Simulation summary

rev-vdW-DF2 gives Cu1 La1 O1 Se1 (space group P4/nmm, #129) a volume of the conventional unit cell (Z = 2) of 143.3 Å³.

optB88-vdW predicts that Nb2 Se1 (space group P4/nmm, #129) has a unit cell volume (Z = 2) of 119.0 Å³ and a volume per atom of 19.83 Å³.

MS-PBEl gives Ta4GeSi7 (space group P4mm) a unit-cell volume of 176.2 Å³ and a number of formula units Z of 1.

r²SCAN predicts that As2 Hf3 Nb1 Si6 (space group P1̄, #2) has a conventional cell volume of 397.9 Å³, a number of formula units Z of 2 and a volume per atom of 16.58 Å³.

GGA-PBEsol gives Al2 Cd2 Li1 (space group P4/nmm, #129) a unit-cell volume (Z = 2) of 209.2 Å³.

r²SCAN gives Co5 Ga1 Mn4 (space group P4/mmm, #123) a conventional cell volume (10 atoms) of 115.9 Å³.

r²SCAN predicts that Cl6 Hg6 P4 Sn1 (space group P2₁3, #198) has a unit cell volume of 1716 Å³, a number of atoms in the cell of 68 and a volume per atom of 25.23 Å³.

PET-OMat-S+D3(BJ) (machine-learned potential) gives Al3 Ga1 In1 N5 (space group Imm2, #44) a conventional cell volume of 188.8 Å³ and a number of formula units Z of 2.

vdW-DF-cx predicts that monoclinic B₂S₃ (space group P2₁/c, #14) has a volume of the unit cell of 774.4 Å³ and a number of formula units Z of 8.

HSE gives Ni2 Y1 Zn3 (space group P6/mmm, #191) a volume of the unit cell (Z = 1) of 92.56 Å³.

PET-OMat-S+D3(BJ) (machine-learned potential) gives ordered Cd₀.₄Zn₀.₆S (space group R3m, #160) a cell volume V (hexagonal axes) of 649.3 Å³, a number of atoms in the cell of 30 and a volume per atom of 21.64 Å³.

r²SCAN predicts that As5 Ga4 Sb1 (space group I4̄, #82) has a conventional cell volume of 497.8 Å³ and a number of formula units Z of 2.